At the r²SCAN+rVV10 level, Ca3MgTe4 in Cmmm shows a unit-cell volume of 487.8 Å³ and a number of atoms in the cell of 16. At the WC level, Ti2CS in No. 160 shows a unit-cell volume (hexagonal axes) of 145.8 Å³, a number of atoms in the cell of 12 and a volume per atom of 12.15 Å³. At the MACE-MPA-0 (machine-learned potential) level, GeSi3C6 in Cm (remark: doubtful: this method may have relaxed the cell to another structure than the given one) shows a volume of the conventional unit cell of 205.9 Å³ and a number of atoms in the cell of 20. According to PBEsol, CaZrPd2 in No. 123 has a unit cell volume (4 atoms) of 80.19 Å³ and a volume per atom of 20.05 Å³. At the SevenNet-0 (machine-learned potential) level, CdHg7S5Se3 in No. 156 shows a unit cell volume of 453.8 Å³, a number of formula units Z of 1 and a volume per atom of 28.36 Å³. According to r²SCAN+rVV10, Rb3Sb7 in No. 160 has a volume of the unit cell (hexagonal axes, 30 atoms) of 1382 Å³ and a volume per atom of 46.05 Å³. At the PBEsol level, V2AlC MAX phase in P63/mmc shows a unit cell volume of 93.59 Å³ and a number of formula units Z of 2. At the rVV10 level, Cu in Fm-3m shows a cell volume V of 48.81 Å³, a number of atoms in the cell of 4 and a volume per atom of 12.20 Å³. According to r2SCAN, Au2SnSb in No. 123 has a unit-cell volume of 92.44 Å³ and a number of formula units Z of 1. According to r2SCAN, KIrSe2 in No. 160 has a unit cell volume (hexagonal axes, 12 atoms) of 277.7 Å³ and a volume per atom of 23.14 Å³. At the r2SCAN level, Ba6Ca7H26 in C2/m shows a unit cell volume (78 atoms) of 1248 Å³. At the r2SCAN level, Mg8Ni2In in No. 12 shows a cell volume V (22 atoms) of 442.6 Å³. According to AM05+U, NpCl3 in P63/m has a unit cell volume of 204.0 Å³ and a number of atoms in the cell of 8. At the EAM (force field) level, TaTi2Mo5 in No. 139 shows a unit cell volume of 259.6 Å³ and a number of atoms in the cell of 16. At the rev-vdW-DF2 level, NbGe2Sb in P3m1 shows a unit cell volume of 295.3 Å³ and a number of formula units Z of 3. According to HSE06, AlB2-type hafnium diboride in No. 191 has a conventional cell volume of 29.60 Å³ and a number of atoms in the cell of 3. According to rVV10, HfSnS4 in No. 12 has a volume of the conventional unit cell of 280.7 Å³ and a number of formula units Z of 2. At the PBE0 level, NaScTi2O6 in No. 146 shows a unit cell volume (hexagonal axes) of 396.3 Å³ and a number of atoms in the cell of 30. According to PBEsol, CuGaSSe in No. 25 has a cell volume V of 79.31 Å³ and a number of atoms in the cell of 4. According to PET-MAD-S 1.6 (machine-learned potential), Li4MgHg2Ge in No. 160 has a volume of the conventional unit cell (hexagonal axes) of 421.9 Å³ and a number of atoms in the cell of 24. According to r2SCAN, tangeite CaCuVO4(OH) has a volume of the unit cell (36 atoms) of 399.2 Å³. According to r2SCAN, zirconium orthosilicate in No. 8 has a cell volume of 280.3 Å³ and a number of atoms in the cell of 12. According to SevenNet-0 (machine-learned potential), CuAuIn2 in No. 65 has a unit cell volume of 516.3 Å³, a number of atoms in the cell of 24 and a volume per atom of 21.51 Å³. At the r2SCAN level, BaPt6B3 in No. 1 shows a unit cell volume of 164.1 Å³ and a number of atoms in the cell of 10.